## SnRh2Cd (space group Fm-3m)
HSE06 results
lowest zone-center optical phonon frequency (negative if imaginary): 138.2 cm^-1

## In2Co2Sr (space group I4/mmm)
LDA results
lowest zone-center optical phonon frequency (negative if imaginary): 107.1 cm^-1

## Zr3MgN (space group Pmmm), -3.6% (100) biaxial strain, out-of-plane dimension fixed
HSE06 results
lowest zone-center optical phonon frequency (negative if imaginary): 158.8 cm^-1

## 1:2 ordered perovskite barium calcium tantalate, [1-100], [11-20] shear strain component = +1.5%
r2SCAN results
lowest zone-center optical phonon frequency (negative if imaginary): 65.87 cm^-1
mean high-frequency relative permittivity: 4.209
long-wavelength refractive index n_∞ averaged over polarisation directions: 2.052

## Pt6Ca2Si (space group C2/m)
PBEsol results
lowest zone-center optical phonon frequency (negative if imaginary): 66.51 cm^-1

## Ti4Si3Ge (space group C2/m)
PET-MAD-S 1.6 (machine-learned potential) results
lowest zone-center optical phonon frequency (negative if imaginary): 88.18 cm^-1

## TiIrCoAl (space group F-43m)
PBEsol results
lowest zone-center optical phonon frequency (negative if imaginary): 187.9 cm^-1

## ordered In0.75Ga0.25P0.75Sb0.25 (space group R3m), +3% [1-100] uniaxial strain, lateral dimensions fixed
r2SCAN results
lowest zone-center optical phonon frequency (negative if imaginary): 40.56 cm^-1

## SnSi2 (space group I-4m2), at 4 GPa
r2SCAN results
lowest zone-center optical phonon frequency (negative if imaginary): 65.27 cm^-1
direction-averaged lattice contribution to the thermal conductivity at 300 K: 50.41 W m⁻¹ K⁻¹
in-plane (⊥ c) lattice thermal conductivity at 300 K: 56.25 W m⁻¹ K⁻¹
mean κ_lat of the monoisotopic crystal at T = 300 K: 56.46 W m⁻¹ K⁻¹

## SnCoLa3 (space group Pm-3m), -1.6% equibiaxial strain in (111)
SevenNet-l3i5 (machine-learned potential) results
lowest zone-center optical phonon frequency (negative if imaginary): 35.57 cm^-1

## Ni2PtCu3 (space group P3m1)
PET-OMat-S (machine-learned potential) results
lowest zone-center optical phonon frequency (negative if imaginary): 47.00 cm^-1

## Ni2LaCaSi4 (space group Amm2), +1% equibiaxial strain in (100)
PBEsol results
lowest zone-center optical phonon frequency (negative if imaginary): 115.4 cm^-1

## Cu2BaP2 (space group P4/nmm)
PET-OMat-S (machine-learned potential) results
lowest zone-center optical phonon frequency (negative if imaginary): 68.42 cm^-1

## In4GaAs4Sb (space group I-4m2), -0.75% biaxial strain in the (001) plane
PET-OMAD-S (machine-learned potential) results
lowest zone-center optical phonon frequency (negative if imaginary): 34.39 cm^-1

## Na2MgBrClI2 (space group Immm)
r2SCAN results
lowest zone-center optical phonon frequency (negative if imaginary): -53.75 cm^-1
mean high-frequency relative permittivity: 3.113
long-wavelength refractive index n_∞ averaged over polarisation directions: 1.764

## In2GaAlP4 (space group Cm), -1.2% biaxial strain in the (100) plane
r2SCAN results
lowest zone-center optical phonon frequency (negative if imaginary): 63.68 cm^-1
mean high-frequency relative permittivity: 8.871
long-wavelength refractive index n_∞ averaged over polarisation directions: 2.978

## stannite CuZn2InS4 (space group I-42m), +2.4% uniaxial strain along [110]
HSE06 results
lowest zone-center optical phonon frequency (negative if imaginary): 81.78 cm^-1

## Bi3O4I (space group P4/mmm)
vdW-DF3-opt2 results
lowest zone-center optical phonon frequency (negative if imaginary): 54.95 cm^-1

## Ta3Mo (space group Immm), 8 GPa
LDA results
lowest zone-center optical phonon frequency (negative if imaginary): 138.1 cm^-1

## Sr2MgZn (space group P4mm)
PBEsol results
lowest zone-center optical phonon frequency (negative if imaginary): 57.30 cm^-1
ρ_ph(300 K) in the ab plane: 38.83 μΩ-cm
c-axis electron-phonon resistivity at 300 K: 37.88 μΩ-cm
EPC constant λ: 0.434
electron mean free path (EMFP) at 300 K: 5.983 nm

## SnCdCuAgTe4 (space group I-4)
PBEsol results
lowest zone-center optical phonon frequency (negative if imaginary): 33.36 cm^-1

## ordered In0.4Al0.6P (space group I-4m2), 3 GPa
GFN1-xTB (tight binding) results
lowest zone-center optical phonon frequency (negative if imaginary): 43.46 cm^-1

## ordered MgMnSi0.75Ge0.25 (space group I4mm), +1% uniaxial strain parallel to [110]
PBEsol results
remark: not the ground state
lowest zone-center optical phonon frequency (negative if imaginary): 112.3 cm^-1

## Ag4Al (space group Immm), at 5 GPa
PBEsol results
lowest zone-center optical phonon frequency (negative if imaginary): 68.05 cm^-1